Task: estimate the a learned potential, on a structure that the potential relaxed and DFT didn't result for ScZnCuTl₂Te₄ (R3m).
Answer: volume by a learned potential, on a structure that it relaxed and DFT didn't 28.47 Å³ per atom, formation energy by a learned potential, on a structure that it relaxed and DFT didn't -0.614 eV per atom and energy above rivals by a learned potential, on a structure that it relaxed and DFT didn't 38 meV per atom

Task: estimate the a learned potential, on a structure that the potential relaxed and DFT didn't result for AlTc₂Si (P4/mmm).
Answer: volume by a learned potential, on a structure that it relaxed and DFT didn't 13.35 Å³ per atom, formation energy by a learned potential, on a structure that it relaxed and DFT didn't -0.357 eV per atom and energy above rivals by a learned potential, on a structure that it relaxed and DFT didn't 168 meV per atom

Task: estimate the a learned potential, on a structure that the potential relaxed and DFT didn't result for Al₄Rh₂LaSi (Immm).
Answer: volume by a learned potential, on a structure that it relaxed and DFT didn't 17.72 Å³ per atom, formation energy by a learned potential, on a structure that it relaxed and DFT didn't -0.777 eV per atom and energy above rivals by a learned potential, on a structure that it relaxed and DFT didn't 102 meV per atom